Simulation summary

Ca4PtAg3 (#123) by DFT (r2SCAN) => Pt 5d orbital occupancy per atom 9.5, DOS-weighted average of E − EF over occupied Pt 5d states -2.86 eV, Ag 4d orbital occupancy per atom 9.9, DOS-weighted average of E − EF over occupied Ag 4d states -5.10 eV
InGaAlN3 (P3m1) by LMBJ => electron band mass 0.23 m_e
SnB2Te4 (#97) by PET-OMat-S (machine-learned potential) => ΔEf 0.17 eV per atom
Au7ZnIn2Sb2 (I4/mmm) by DFT (r2SCAN) => reflectivity for light of wavelength 450 nm 69 %, reflectivity for light of wavelength 550 nm 80 %, reflectivity for light of wavelength 633 nm 81 %, reflectivity for light of wavelength 650 nm 81 %
TiSi2C3 (#156) by HLE17 => electron band mass 0.62 m_e
Si0.3125Ge0.6875/Ge on Si0.5Ge0.5(001) by HSE06 with spin–orbit coupling => Ec(Ge) - Ec(Si0.3125Ge0.6875) 0.116 eV, Ev(Si0.3125Ge0.6875) - Ev(Ge) -0.327 eV, theoretical bandgap of Si0.3125Ge0.6875 0.892 eV, theoretical bandgap of Ge 0.681 eV
CsBiCd2Br8 (#12) by r2SCAN+rVV10 => E_hull 82 meV/atom, cohesive energy Ec 2.57 eV per atom, volumetric mass density 4.65 g/cc, formation energy with SOC -1.054 eV per atom
Nb3Co (Pm-3n) by DFT (r2SCAN) => bulk modulus K 187 GPa
CsBaAs (Pnma) by r2SCAN+rVV10 => volume 40.3 A^3/atom
CaSb4Te7 (#164) by r2SCAN+rVV10 => bulk modulus divided by modulus of rigidity 1.57, vl 3.14 km/s, transverse elastic wave velocity vt 1.84 km/s, mean sound speed 2.04 km/s, θD 190 K, amorphous limit of the lattice thermal conductivity 0.37 W m⁻¹ K⁻¹
Ca2AlRhO5 (#36) by DFT (r2SCAN) (remark: signs depend on the cell's orientation) => SHG coefficient d32 3.52 pm/V, SHG coefficient d31 -2.30 pm/V, SHG coefficient d33 0.29 pm/V
LiAlSi7As2 (#164) by DFT (r2SCAN) => shear modulus μ 34 GPa, Young's modulus E 87 GPa